First-principles data

zircon thorium germanate was studied in r2SCAN, where its vibrational free energy at 50 K equals 66 meV per atom, its vibrational free energy at 100 K equals 64 meV per atom, its vibrational free energy at 200 K equals 54 meV per atom, its vibrational free energy at 298 K equals 37 meV per atom, its vibrational free energy at 600 K equals -54 meV per atom and its vibrational free energy at 1000 K equals -229 meV per atom.

BaMn2AsP in I4mm was studied in r2SCAN, where its vibrational free energy at 50 K equals 30 meV per atom, its vibrational free energy at 100 K equals 26 meV per atom, its vibrational free energy at 200 K equals 5 meV per atom, its vibrational free energy at 298 K equals -26 meV per atom, its vibrational free energy at 600 K equals -164 meV per atom and its vibrational free energy at 1000 K equals -407 meV per atom.

hexagonal YZnSn in P6₃/mmc was studied in r2SCAN, where its vibrational free energy at 50 K equals 24 meV per atom, its vibrational free energy at 100 K equals 19 meV per atom, its vibrational free energy at 200 K equals -4 meV per atom, its vibrational free energy at 298 K equals -38 meV per atom, its vibrational free energy at 600 K equals -188 meV per atom and its vibrational free energy at 1000 K equals -446 meV per atom.

NiAuF in Pmn21 was studied in r2SCAN, where its vibrational free energy at 50 K equals 34 meV per atom, its vibrational free energy at 100 K equals 30 meV per atom, its vibrational free energy at 200 K equals 10 meV per atom, its vibrational free energy at 298 K equals -20 meV per atom, its vibrational free energy at 600 K equals -154 meV per atom and its vibrational free energy at 1000 K equals -390 meV per atom.